Computed values

| Compound | Symmetry | Functional | Remark | Result |
|---|---|---|---|---|
| SrMgLa2 | Pmm2 | LDA | - | cell volume V 132.1 Å³; number of formula units Z 1 |
| Co₃KO₁₂Ru₄ | P1̄ | r²SCAN | - | volume of the conventional unit cell (Z = 1) 233.6 Å³ |
| CSe₂ | Pnma | SevenNet-0+D3(BJ) (machine-learned potential) | doubtful: it relaxed to a cell whose proportions differ from the given one's by over 8% | unit cell volume 361.7 Å³; number of formula units Z 4 |
| langbeinite-type Ca₂K₂O₁₂S₃ | P2₁3 | r²SCAN | - | volume of the unit cell (76 atoms) 1151 Å³; volume per atom 15.15 Å³ |
| In₄NP₂Sb | P3m1 | PET-OMat-S (machine-learned potential) | - | unit cell volume 206.5 Å³; number of atoms in the cell 8; volume per atom 25.82 Å³ |
| MoO₇RhTa | P2₁/c | r²SCAN+rVV10 | - | unit cell volume (Z = 4) 452.4 Å³ |
| Al₃GaLi₂N₂O₄ | Pmc2₁ | r²SCAN+rVV10 | - | unit cell volume (24 atoms) 246.0 Å³ |
| C₁₂H₁₄N₄O₄ | P1̄ | r²SCAN+rVV10 | - | conventional cell volume (Z = 2) 586.8 Å³ |
| Cd2WO4F2 | Fmm2 | r²SCAN+rVV10 | - | unit cell volume (Z = 4) 489.2 Å³ |
| AlIrSe₃ | Pnma | r²SCAN+rVV10 | - | unit-cell volume (20 atoms) 464.6 Å³ |
| PrRu₂Si₂ | I4/mmm | PBE | - | conventional cell volume 176.6 Å³; number of atoms in the cell 10 |
| Pb₂SSe | Amm2 | LDA | - | unit-cell volume (8 atoms) 202.4 Å³ |
| Co₃Ni₂Te₈ | P3̄m1 | r²SCAN | - | cell volume V 276.5 Å³; number of formula units Z 1; volume per atom 21.27 Å³ |
| CrNi | Pmma | r²SCAN | - | volume of the unit cell 43.03 Å³; number of formula units Z 2 |
| PbSrSn2O6 | Pmm2 | r²SCAN | - | unit cell volume (Z = 1) 135.8 Å³; volume per atom 13.58 Å³ |
| ErNi₂Sn | Fm3̄m | r²SCAN | - | volume of the unit cell 260.2 Å³; number of formula units Z 4; volume per atom 16.26 Å³ |
| KGaTe2 | I4/mcm | r²SCAN+rVV10 | - | cell volume V 503.7 Å³; number of formula units Z 4 |
| anti-ThCr2Si2-type BiGd₂O₂ | - | r²SCAN | - | unit cell volume (Z = 2) 208.4 Å³ |
| Ba₃Fe₂O₈Ti | Ama2 | PBE+U | - | volume of the conventional unit cell (56 atoms) 824.9 Å³; volume per atom 14.73 Å³ |
| rock-salt ILi | - | PBEsol | - | cell volume V 205.6 Å³; number of atoms in the cell 8; volume per atom 25.70 Å³ |
| Na4Be2SnSi6O18·2H2O | C2/c | r²SCAN | - | conventional cell volume (148 atoms) 1631 Å³ |
| BaLaMn₂Sb₄ | I4mm | SevenNet-0 (machine-learned potential) | - | unit cell volume 461.2 Å³; number of atoms in the cell 16 |
| BeCu2Br3Cl | Cm | BEEF-vdW | - | unit cell volume 343.8 Å³; number of atoms in the cell 14; volume per atom 24.56 Å³ |
| Mg2CdZn2S5 | I-4m2 | LDA | - | conventional cell volume 424.4 Å³; number of atoms in the cell 20 |